Rb2SeCl4I2 [I4/mmm] | r2SCAN | volume of the conventional unit cell 603.5 Å³ | number of formula units Z 2
Mo2RhAl5 intermetallic [P4/mmm] | PET-OMat-S (machine-learned potential) | volume of the conventional unit cell (Z = 1) 121.0 Å³ | volume per atom 15.12 Å³
Ba2Pd2Bi [Immm] | r2SCAN+rVV10 | volume of the conventional unit cell 282.2 Å³ | number of formula units Z 2
LiF [Fm-3m] | HSEsol | volume of the conventional unit cell (Z = 4) 62.24 Å³ | volume per atom 7.780 Å³
Ru4CoIr7 intermetallic [C2] | MACE-MPA-0 (machine-learned potential) | volume of the conventional unit cell (Z = 2) 337.1 Å³
sodium lithium scandium selenide NaLiSc2Se4 [P4/mmm] | PET-OMAD-S (machine-learned potential) | volume of the conventional unit cell (8 atoms) 162.9 Å³ | volume per atom 20.36 Å³
CrNi5 intermetallic [P4/mmm] | MACE-MPA-0 (machine-learned potential) | volume of the conventional unit cell 65.79 Å³ | number of formula units Z 1
scandium palladium germanide Sc2Pd3Ge2 [C2/m] | r2SCAN | volume of the conventional unit cell 237.4 Å³ | number of formula units Z 2 | volume per atom 16.96 Å³
holmium scandium selenide HoSc3Se [Cmcm] | r2SCAN | volume of the conventional unit cell 468.8 Å³ | number of formula units Z 4
Ni12B5As [Immm] | r2SCAN | volume of the conventional unit cell 331.6 Å³ | number of formula units Z 2
MnFe3 [P4/mmm] | MEAM (force field) | volume of the conventional unit cell 47.40 Å³ | number of formula units Z 1
Cu2BeSnS4 [I-4] | r2SCAN | volume of the conventional unit cell (Z = 2) 294.4 Å³
Ba5Si8O21 [C2/c] | PBE0 | volume of the conventional unit cell (136 atoms) 2149 Å³
WPtCu [I4mm] | r2SCAN+rVV10 | volume of the conventional unit cell 84.08 Å³ | number of atoms in the cell 6
cesium indium oxide CsInO2 [R-3m] | MACE-MPA-0+D3(BJ) (machine-learned potential) | volume of the conventional unit cell (hexagonal axes) 207.5 Å³ | number of formula units Z 3
PtCoOSe [R3m] | vdW-DF-C09 | volume of the conventional unit cell (hexagonal axes) 164.8 Å³ | number of atoms in the cell 12
VCo2Si [Fm-3m] | r2SCAN | volume of the conventional unit cell 178.4 Å³ | number of formula units Z 4
HfTaIr6 intermetallic [Fm-3m] | r2SCAN | volume of the conventional unit cell (Z = 4) 481.9 Å³
Y2Co2In intermetallic [Immm] | r2SCAN+rVV10 | volume of the conventional unit cell (Z = 2) 203.1 Å³ | volume per atom 20.31 Å³
SnO [P63mc] | rev-vdW-DF2 | volume of the conventional unit cell 166.0 Å³ | number of formula units Z 4
Co4GeSi3 [R3] | LDA | volume of the conventional unit cell (hexagonal axes) 256.6 Å³ | number of formula units Z 3 | volume per atom 10.69 Å³
PtAuSn2 [P-3m1] | PET-OMat-S (machine-learned potential) | volume of the conventional unit cell 88.74 Å³ | number of formula units Z 1
Pd4Ag2Au intermetallic [C2] | EAM (force field) | volume of the conventional unit cell (28 atoms) 435.7 Å³
Sc2SiTe [P6_3/mmc] | r2SCAN | volume of the conventional unit cell 185.4 Å³ | number of formula units Z 2
Hf2Ti2CN3 [R3m] | PET-OMAD-S (machine-learned potential) | volume of the conventional unit cell (hexagonal axes) 253.4 Å³ | number of formula units Z 3 | volume per atom 10.56 Å³
gallium monoarsenide | PBE+D3(BJ) | volume of the conventional unit cell 183.2 Å³ | number of atoms in the cell 8
potassium cadmium arsenide K4CdAs2 [R-3m] | r2SCAN | volume of the conventional unit cell (hexagonal axes) 807.5 Å³ | number of formula units Z 3
ScVAs2Br2 [Pm] | PBE+D3(BJ) | volume of the conventional unit cell (6 atoms) 136.7 Å³ | volume per atom 22.79 Å³
potassium lithium manganese oxide K2Li3MnO4 [P4_2/nnm] | r2SCAN+U | volume of the conventional unit cell 260.4 Å³ | number of formula units Z 2
Ga2AlP2As [P3m1] | PBEsol | volume of the conventional unit cell (6 atoms) 125.9 Å³
calcium cobalt boride CaCoB [P4/nmm] | r2SCAN+rVV10 | volume of the conventional unit cell 101.5 Å³ | number of formula units Z 2
In4AlN5 [R3m] | PET-MAD-S 1.6 (machine-learned potential) | volume of the conventional unit cell (hexagonal axes, 30 atoms) 435.7 Å³ | volume per atom 14.52 Å³